Computed values

CaSc$_{2}$TiO$_{6}$ in R3, temperature: 300 K; r2SCAN; lattice thermal conductivity along the a axis within a single 100 nm grain 4.7 W m-1 K-1; lattice thermal conductivity along the b axis within a single 100 nm grain 4.7 W m-1 K-1; c-axis κ$_{ph}$ within one 100 nm crystallite 4.5 W m-1 K-1
CaYRh2 in P4/mmm; r2SCAN; principal EFG component V$_{zz}$ at the Rh site -2.70 ×10²¹ V/m²; η$_{Q}$(Rh) 0.84
Y$_{2}$InAlS$_{6}$ in R3; PBEsol; cell volume per atom 21.8 Å^3/atom
BaAu$_{2}$SiTe$_{4}$ in I222; r2SCAN+rVV10; average Bader charge of Ba 1.46 e; average Bader charge of Au -0.25 e; average Bader charge of Si 0.85 e; average Bader charge of Te -0.45 e
Pd$_{13}$Ge$_{2}$ in P$\bar{1}$; r2SCAN; mean atoms-in-molecules (AIM) basin volume for Pd 15.4 Å³; mean atoms-in-molecules (AIM) basin volume for Ge 12.0 Å³
SrAu$_{10}$Al$_{2}$ in Fmmm; r2SCAN; computed band-gap energy (incl. SOC) 0.00 eV
romarchite (SnO); r2SCAN+rVV10; bulk elastic modulus 46 GPa [experiment: bulk modulus = 35 GPa]
Sr$_{2}$NpTiO$_{6}$ in C2/m; r2SCAN+U; principal EFG component V$_{zz}$ at the Sr site -4.71 ×10²¹ V/m²; η$_{Q}$(Sr) 0.59; Sr NQCC (absolute value) 34.8 MHz; highest Sr NQR frequency 5.63 MHz; principal EFG component V$_{zz}$ at the Ti site -0.63 ×10²¹ V/m²; η$_{Q}$(Ti) 0.11
Sc$_{3}$TaO$_{7}$ in C222$_{1}$; r2SCAN (remark: has imaginary modes); clamped-ion dielectric permittivity ε(∞) 4.69; optical refractive index 2.17; birefringence Δn 0.074; below-bandgap Fresnel reflectance 0.136; α$_{el}$ 16.9 Å³ per formula unit; frequency of the highest polar LO mode 950 1/cm
Cu$_{2}$HgSiTe$_{2}$S$_{2}$ in C2; r2SCAN; D$_{calc}$ 6.02 g cm⁻³; decomposition energy ΔE$_{d}$ (compound minus competing phases) 77 meV per atom; cohesive energy E$_{c}$ 3.20 eV/atom
SrCa$_{2}$O$_{3}$ in P$\bar{3}$m1; LDA; conduction-band effective mass 0.50 mₑ
NiRh$_{4}$Ir$_{5}$ in P4/mmm; r2SCAN; ε$_{1}$ at 633 nm -30; optical dielectric constant (imaginary part, 633 nm) 37
Cd$_{2}$MnS$_{3}$ in P6$_{3}$mc, (11$\bar{2}$0)-plane biaxial strain: +2%; PBEsol (remark: not the ground state; without LO-TO splitting); ω$_{max}$(Γ) 315 1/cm
Zn3Te2Se in Cc; r2SCAN+rVV10; mean on-site interatomic force constant (IFC) for Zn 92 N/m; mean on-site interatomic force constant (IFC) for Te 132 N/m; mean on-site interatomic force constant (IFC) for Se 132 N/m
RaReH$_{9}$ in P6$_{3}$/mmc; r2SCAN; conduction-band density-of-states effective mass 1.5 mₑ; conduction-band effective DOS at room temperature 4.6e+19 cm^-3; energy separation to the next conduction band 0.90 eV; effective mass of a hole (m*$_{h}$) 1.5 mₑ; m$_{h}$* (DOS) 2.3 mₑ; effective DOS N$_{v}$ (T = 300 K) 8.9e+19 cm^-3
Y$_{2}$NiAu$_{3}$ in Pmm2; r2SCAN; width of the energy range where the principal components of Re ε differ in sign 0.00 eV; interband ε$_{2}$ averaged over 800–2500 nm 27